GGA-PBEsol run on MnZnTe2 (manganese zinc telluride) (space group R3m) (remark: not the ground state) finished: unit cell volume (hexagonal axes) = 347.6 Å³, number of formula units Z = 3
PET-OMat-S (machine-learned potential) run on AgCuGa intermetallic (space group Cc) finished: volume of the conventional unit cell (Z = 4) = 182.9 Å³
HSE12s run on CuAg intermetallic (space group I41/amd) finished: volume of the unit cell = 121.4 Å³, number of atoms in the cell = 8
r2SCAN meta-GGA run on YZrIr intermetallic (space group Pnma) finished: cell volume = 268.6 Å³, number of formula units Z = 4
r2SCAN+rVV10 run on TaVC (space group P3m1) finished: cell volume = 36.84 Å³, number of atoms in the cell = 3, volume per atom = 12.28 Å³
PET-OMat-S (machine-learned potential) run on Sc3RhGa3Si2 (scandium rhodium gallium silicide) (space group P-62m) finished: cell volume = 154.5 Å³, number of atoms in the cell = 9, volume per atom = 17.16 Å³
r2SCAN+rVV10 run on MgZrS3 (magnesium zirconium sulfide) (space group C2/m) finished: unit-cell volume = 426.2 Å³, number of atoms in the cell = 20
HSE06 hybrid DFT run on Nb3WMo4 intermetallic (space group P4/mmm) finished: unit cell volume = 129.9 Å³, number of formula units Z = 1